DFT results

1. InPtDy (#189): r2SCAN elastic constant C11 160 GPa, elastic constant C12 94.9 GPa, elastic constant C13 96.5 GPa, elastic constant C33 122 GPa, elastic constant C44 51.9 GPa
2. RuFe2Mn (#139): r2SCAN elastic constant C11 191 GPa, elastic constant C12 152 GPa, elastic constant C13 121 GPa, elastic constant C33 234 GPa, elastic constant C44 115 GPa, elastic constant C66 130 GPa
3. Ir2ScSi2 (#129): r2SCAN elastic constant C11 273 GPa, elastic constant C12 161 GPa, elastic constant C13 166 GPa, elastic constant C33 292 GPa, elastic constant C44 48.7 GPa, elastic constant C66 76.7 GPa
4. La2CuSi2 (C2/m): r2SCAN elastic constant C44 57.4 GPa, elastic constant C55 37.5 GPa, elastic constant C66 43.5 GPa, elastic constant C15 -17.2 GPa, elastic constant C25 -3.6 GPa, elastic constant C35 -23.4 GPa
5. Ba2Fe3HP6O22 (P-1): r²SCAN+U elastic constant C11 135 GPa, elastic constant C12 47.8 GPa, elastic constant C13 54.5 GPa, elastic constant C22 119 GPa, elastic constant C23 56.0 GPa, elastic constant C33 175 GPa
6. Ta4CaSe8 (#166): r2SCAN elastic constant C11 117 GPa, elastic constant C12 23.0 GPa, elastic constant C13 26.4 GPa, elastic constant C33 45.1 GPa, elastic constant C44 20.9 GPa, elastic constant C14 -11.6 GPa
7. InRhMg6 (#166): r2SCAN elastic constant C11 105 GPa, elastic constant C12 46.5 GPa, elastic constant C13 23.5 GPa, elastic constant C33 130 GPa, elastic constant C44 21.7 GPa, elastic constant C14 -23.1 GPa
8. PtErAs (#194): r2SCAN elastic constant C11 236 GPa, elastic constant C12 156 GPa, elastic constant C13 69.0 GPa, elastic constant C33 152 GPa, elastic constant C44 49.7 GPa
9. Al4PdIrY2 (#38): r2SCAN elastic constant C11 148 GPa, elastic constant C12 93.1 GPa, elastic constant C13 53.2 GPa, elastic constant C22 185 GPa, elastic constant C23 74.9 GPa, elastic constant C33 129 GPa
10. Sr2PdPtZn (Imm2): r2SCAN elastic constant C11 115 GPa, elastic constant C12 39.1 GPa, elastic constant C13 56.8 GPa, elastic constant C22 94.5 GPa, elastic constant C23 34.6 GPa, elastic constant C33 105 GPa
11. Co2Zr3Ge4 (#12): r2SCAN elastic constant C11 211 GPa, elastic constant C12 123 GPa, elastic constant C13 74.4 GPa, elastic constant C22 244 GPa, elastic constant C23 76.4 GPa, elastic constant C33 298 GPa
12. C10H13NOS (#2): r²SCAN+rVV10 elastic constant C24 2.7 GPa, elastic constant C25 3.1 GPa, elastic constant C26 3.6 GPa, elastic constant C34 4.0 GPa, elastic constant C35 -4.4 GPa, elastic constant C36 -1.3 GPa
13. Ta3Li2N5 (#12): r2SCAN elastic constant C46 -3.5 GPa
14. Bi6La5Ba (#12): r²SCAN+rVV10 elastic constant C46 17.5 GPa
15. GaIr2 (#10): r2SCAN elastic constant C44 113 GPa, elastic constant C55 95.6 GPa, elastic constant C66 129 GPa, elastic constant C15 -9.4 GPa, elastic constant C25 12.7 GPa, elastic constant C35 -7.0 GPa
16. BaFeB2O6 (#2): r²SCAN+U elastic constant C24 8.6 GPa, elastic constant C25 -11.8 GPa, elastic constant C26 9.0 GPa, elastic constant C34 0.8 GPa, elastic constant C35 -5.5 GPa, elastic constant C36 -0.9 GPa
17. CaLaAgTe3 (P21/m): r²SCAN+rVV10 elastic constant C46 -1.9 GPa
18. AlBiTeO6 (#149): r2SCAN elastic constant C11 300 GPa, elastic constant C12 122 GPa, elastic constant C13 97.7 GPa, elastic constant C33 200 GPa, elastic constant C44 79.3 GPa, elastic constant C15 29.1 GPa
19. HfTi6Mn2 (C2/m): r2SCAN elastic constant C11 229 GPa, elastic constant C12 74.5 GPa, elastic constant C13 90.4 GPa, elastic constant C22 276 GPa, elastic constant C23 79.6 GPa, elastic constant C33 222 GPa
20. Tl3AsS3 (#160): r²SCAN+rVV10 elastic constant C11 40.7 GPa, elastic constant C12 17.0 GPa, elastic constant C13 20.2 GPa, elastic constant C33 37.1 GPa, elastic constant C44 8.6 GPa, elastic constant C14 -0.6 GPa
21. FeMnB2 (#11): r2SCAN elastic constant C11 460 GPa, elastic constant C12 100 GPa, elastic constant C13 115 GPa, elastic constant C22 520 GPa, elastic constant C23 158 GPa, elastic constant C33 401 GPa
22. Al3CrO6 (Pc): r²SCAN+U and HSE06 elastic constant C11 453 GPa, elastic constant C12 132 GPa, elastic constant C13 154 GPa, elastic constant C22 469 GPa, elastic constant C23 170 GPa, elastic constant C33 422 GPa
23. VNb4Ti (#2): r2SCAN elastic constant C44 29.3 GPa, elastic constant C55 32.0 GPa, elastic constant C66 22.4 GPa, elastic constant C14 -5.4 GPa, elastic constant C15 4.2 GPa, elastic constant C16 -8.8 GPa
24. PtMnS4 (#12): r²SCAN+rVV10 elastic constant C44 41.1 GPa, elastic constant C55 25.2 GPa, elastic constant C66 30.5 GPa, elastic constant C15 -12.6 GPa, elastic constant C25 -13.2 GPa, elastic constant C35 -36.7 GPa
25. Ru3Co3Y2B4 (#10): r2SCAN elastic constant C46 -5.4 GPa
26. K2BiMoO4(PO4) (Ibca): r2SCAN elastic constant C44 14.8 GPa, elastic constant C55 6.6 GPa, elastic constant C66 20.0 GPa
27. RhPdSr2O6 (#12): r2SCAN elastic constant C44 46.8 GPa, elastic constant C55 83.2 GPa, elastic constant C66 34.0 GPa, elastic constant C15 2.5 GPa, elastic constant C25 -22.0 GPa, elastic constant C35 -11.0 GPa
28. Fe2P3S (#6): r2SCAN elastic constant C44 114 GPa, elastic constant C55 182 GPa, elastic constant C66 187 GPa, elastic constant C15 5.1 GPa, elastic constant C25 3.5 GPa, elastic constant C35 -5.7 GPa
29. WLiNa3O5 (#2): r2SCAN elastic constant C24 6.3 GPa, elastic constant C25 -3.6 GPa, elastic constant C26 0.0 GPa, elastic constant C34 -1.0 GPa, elastic constant C35 -33.2 GPa, elastic constant C36 7.9 GPa
30. MgAl2Te4 (I-4): r²SCAN+rVV10 elastic constant C16 0.9 GPa
31. Cd2ZnSe3 (Imm2): r²SCAN+rVV10 elastic constant C11 85.7 GPa, elastic constant C12 34.2 GPa, elastic constant C13 50.1 GPa, elastic constant C22 90.1 GPa, elastic constant C23 52.2 GPa, elastic constant C33 73.7 GPa
32. AuPd4Cr (#12): r2SCAN elastic constant C44 40.3 GPa, elastic constant C55 48.0 GPa, elastic constant C66 51.4 GPa, elastic constant C15 23.2 GPa, elastic constant C25 -28.4 GPa, elastic constant C35 1.2 GPa